DFT results

With r²SCAN, we obtain for YCaB (space group Cmcm, #63) a field gradient Vzz (Ca) of 2.97 ×10²¹ V/m², a field gradient's asymmetry (Ca) of 0.48, a quadrupole coupling size (Ca) of 2.93 MHz, a highest NQR line (Ca) of 0.612 MHz, a field gradient Vzz (Y) of 5.11 ×10²¹ V/m² and a field gradient's asymmetry (Y) of 0.30. Calculations on AgRb5O2Te (space group P4/mmm, #123) with SevenNet-l3i5 (machine-learned potential) (remark: without LO-TO splitting) yield a top optical phonon of 522 cm-1. Calculations on Sn3Ru2CoSc3 (space group P-62m, #189) with r2SCAN + spin-orbit coupling yield a spin magnetisation of 0.07 T. With HSE06 + spin-orbit coupling, we obtain for electron carriers in SnCdAg2S4 (space group Pm, #6) a Seebeck coefficient at 300 K (doping 1e+18 per cm³) of -254 μV/K, a Seebeck coefficient at 300 K (doping 1e+19 per cm³) of -100 μV/K and a Seebeck coefficient at 300 K (doping 1e+20 per cm³) of -33 μV/K.